{"formula": "TaSrO3", "sg": "P4/mbm, #127", "xc": "r²SCAN", "remark": "metallic, and in good metals electrons carry most of the heat", "Pugh's ratio B/G": 2.20, "longitudinal wave speed cL [km/s]": 6.11, "speed of sound (transverse waves) [km/s]": 3.25, "mean sound velocity vm [km/s]": 3.63, "Debye temp. [K]": 459, "minimum phonon thermal conductivity [W m⁻¹ K⁻¹]": 1.3}
{"formula": "PtRhCr2", "sg": "I-4m2, #119", "xc": "r²SCAN", "reflectivity for light of wavelength 450 nm [%]": 58, "reflectivity for light of wavelength 550 nm [%]": 64, "reflectivity for light of wavelength 633 nm [%]": 65, "reflectivity for light of wavelength 650 nm [%]": 65}
{"formula": "Zn5Ag7Mg", "sg": "Imm2, #44", "xc": "r²SCAN", "principal EFG component Vzz at the Mg site [×10²¹ V/m²]": 0.38, "quadrupole asymmetry parameter for magnesium": 0.46, "absolute value of eQV_zz/h at the magnesium nucleus [MHz]": 1.82, "highest ν_NQR(Mg) [MHz]": 0.527}
{"formula": "C12H38B4N2O6", "sg": "P-1", "xc": "r²SCAN+rVV10", "second-order elastic constant C11 [GPa]": 19.2, "second-order elastic constant C12 [GPa]": 6.4, "second-order elastic constant C13 [GPa]": 8.4, "second-order elastic constant C22 [GPa]": 18.6, "second-order elastic constant C23 [GPa]": 7.3, "second-order elastic constant C33 [GPa]": 21.6}
{"formula": "SiAlON glass (29.8 at.% Si, 9.4 at.% Al, 34.6 at.% O and 26.1 at.% N)", "xc": "r²SCAN with HSE06's shift", "remark": "a learned potential made the glass", "calculated Tauc-plot optical bandgap [eV]": 5.499, "optical constant n at 633 nm": 1.774}
{"formula": "PdMnN2", "sg": "I-42d, #122", "case": "-2.4% [100] uniaxial strain", "xc": "v2-sregTM", "density of states within about 0.2 eV of the Fermi energy [states/eV per atom]": 0.755}
{"formula": "ZnAg2SiSe2S2", "sg": "C2, #5", "xc": "optPBE-vdW", "calculated lowest direct bandgap [eV]": 1.220}
{"formula": "Y2Fe5Co12", "sg": "R-3m", "xc": "r²SCAN", "magnetisation μ0M [T]": 1.56, "spin polarization of the density of states at the Fermi level [%]": -63}
{"formula": "TiMnO3-I", "xc": "r²SCAN+SOC", "MCA constant [MJ/m³]": 0.083, "E_MCA [meV per magnetic atom]": 0.028}
{"formula": "C18H6F6N2O4", "sg": "P21/c", "case": "F vacancy, site 4e at 0.33 0.02 0.72", "xc": "r²SCAN+rVV10 with HSE06 band edges", "remark": "further charges may be stable", "number of unpaired electrons per defect of charge 0": 1}
{"formula": "FePt3", "sg": "P4/mmm", "case": "Au substituting for Fe, 1 in 8", "xc": "r²SCAN", "density of states within about 0.4 eV of the Fermi energy [states/eV per atom]": 0.756, "spin polarisation in the vicinity of the Fermi level [%]": -0.55, "net magnetic moment of the simulation cell (spin only) [μB]": 5.272, "largest local spin magnetic moment μ_spin [μB]": 3.624}
{"formula": "Zr2PbN2", "sg": "P4/nmm, #129", "xc": "r²SCAN", "ρ [g/cm^3]": 8.35, "E_hull (compound itself excluded from the hull) [meV per atom]": 181, "cohesive energy [eV/atom]": 6.14, "total DOS at the Fermi energy [per eV per atom]": 0.42}
{"formula": "TcGe", "sg": "Pnma, #62", "xc": "r²SCAN", "mean atomic volume [Å³ per atom]": 15.1}
{"formula": "ZnGeAs2(100) (I-42d)/AlInAs2(001) (P-4m2) [zincblende (100)] interface, lattice match 3", "xc": "r²SCAN+rVV10 with dielectric-dependent hybrid r²SCAN band edges", "remark": "not checked against measurements", "VBO (ZnGeAs2 relative to AlInAs2) [eV]": 0.41, "CBO (ZnGeAs2 relative to AlInAs2) [eV]": -0.20}
{"formula": "ML WSSe (Se side down) on a RhTe2 electrode", "xc": "r²SCAN+rVV10 with HSE06 band edges", "remark": "this method failed a lab check: a barrier's change between two contacts, against spectra", "Schottky barrier to the conduction band [eV]": 1.473, "Schottky barrier to the valence band [eV]": 0.457}
{"formula": "Rh2FeSn", "sg": "I4/mmm", "xc": "r²SCAN", "atomization energy per atom [eV/atom]": 5.06}
{"formula": "NbIrSr2O6", "sg": "C2/m, #12", "xc": "HSE", "calculated minimum direct band gap [eV]": 2.76, "calculated band-gap energy (incl. SOC) [eV]": 2.55, "calculated min. direct gap (incl. SOC) [eV]": 2.62}
{"formula": "CuLaOSe", "sg": "P4/nmm, #129", "case": "neutral missing oxygen atom (v_O), μ_O at the O-rich limit", "xc": "r²SCAN", "unrelaxed E_form [eV]": 6.73, "ΔM_tot [μB]": 0.0}
{"formula": "BaLi2SiO4", "sg": "P63cm, #185", "xc": "r²SCAN", "total (electronic + ionic) dielectric constant": 12.3}
{"formula": "Ho2Fe17C3", "sg": "R-3m", "xc": "r²SCAN", "remark": "4f moments left out", "highest magnetic moment on any atom [μB]": 3.00, "magnetisation μ0M [T]": 1.79, "abs(P(EF)) [%]": 38, "energy advantage of parallel spin alignment over the best alternative arrangement [meV per magnetic atom]": 142}
{"formula": "ZrHf2N", "sg": "Cmmm, #65", "xc": "r²SCAN", "Fermi-level DOS including spin-orbit effects [per eV per atom]": 0.40, "cohesive energy with SOC [eV/atom]": 6.65}
{"formula": "Al3In5Sr2", "sg": "P-4m2, #115", "xc": "r²SCAN", "interband imaginary permittivity ε″ at 0.5 eV": 40, "interband imaginary permittivity ε″ at 0.75 eV": 23, "interband imaginary permittivity ε″ at 1 eV": 16, "interband imaginary permittivity ε″ at 1.25 eV": 26, "interband imaginary permittivity ε″ at 1.5 eV": 35, "interband imaginary permittivity ε″ at 2 eV": 27}
{"formula": "Sc4Ba3O9", "sg": "R-3m, #166", "case": "hole carriers", "xc": "r²SCAN+SOC", "thermopower S with 1e+18 carriers/cm³ at 300 K [μV K⁻¹]": 540, "thermopower S with 1e+19 carriers/cm³ at 300 K [μV K⁻¹]": 343, "thermopower S with 1e+20 carriers/cm³ at 300 K [μV K⁻¹]": 161, "thermopower S with 1e+21 carriers/cm³ at 300 K [μV K⁻¹]": 83}
{"formula": "PdIrLa2", "sg": "Amm2, #38", "xc": "r²SCAN", "N(EF) [per eV per atom]": 0.53}
{"formula": "YCsO2", "sg": "P63/mmc", "xc": "GGA-PBEsol", "ΔHf [eV/atom]": -2.54}
{"formula": "GaInBa", "sg": "P-6m2, #187", "xc": "r²SCAN", "volume-normalised absorption cross-section of a small spherical particle in water over 400–700 nm [μm²/μm³]": 15, "volume-normalised absorption cross-section of a small spherical particle in water over 700–1350 nm [μm²/μm³]": 5.8}
{"formula": "Sn2Mg5La", "sg": "Immm, #71", "xc": "r²SCAN", "worst-axis resistivity scaling figure of merit ρ0 × λ [×10⁻¹⁶ Ω m²]": 54.0}
{"formula": "InAlLa4O", "sg": "I4mm, #107", "xc": "vdW-DF-cx", "density of states within about 0.4 eV of the Fermi energy [states/eV per atom]": 0.985}
{"formula": "sinnerite (Cu6As4S9)", "case": "interstitial hydrogen atom (H_i)", "xc": "r²SCAN with HSE06 band edges", "(+1/−1) level relative to the valence band maximum [eV]": 0.37, "(+1/−1) level's depth below the conduction band minimum [eV]": 0.74}
{"formula": "ML PtTe2 on a NbSe2 electrode", "xc": "r²SCAN+rVV10 with HSE06 band edges", "remark": "this method failed a lab check: a barrier's change between two contacts, against spectra", "Schottky barrier to the conduction band [eV]": 0.972, "Schottky barrier to the valence band [eV]": -0.321}
{"formula": "Rb3UNp3Se8", "sg": "R-3m", "xc": "r²SCAN+rVV10", "DOS effective mass md* of the conduction band [m₀]": 4.0, "CB effective density of states at 300 K [cm⁻³]": 2e+20, "energy separation to the next conduction band of the same spin [eV]": 0.18, "hole eff. mass [m₀]": 2.7, "effective hole mass for density of states calculations [m₀]": 2.6, "effective valence band density of states (300 K) [cm⁻³]": 1.1e+20}
{"formula": "2H-MoS2", "case": "nitrogen-hydrogen pair (N_S–H_i)", "xc": "HSE", "binding energy Eb ((N_S-H_i) (q = 0) formed from N_S (q = -1) + H_i (q = +1), positive means attraction) [eV]": 2.86}